DFT results

HSE06 run on RbLiGeF6 (P312), (11-20) surface, 10.4 Å film finished: surface electron affinity = 2.60 eV
HSE06 run on monoclinic Zn₂AsPO₇(010) (No. 8), top layer Zn, then O, from the bulk band edges finished: surface electron affinity = 3.18 eV
HSE06 run on orthorhombic ZnBeSe₂(010) (No. 26), top layer ZnSe, then Be, from the bulk band edges finished: surface electron affinity = 2.67 eV
r²SCAN run on rhombohedral magnesium hexafluorostannate(112̄0) (No. 148), film thickness 8.0 Å finished: surface electron affinity = 4.22 eV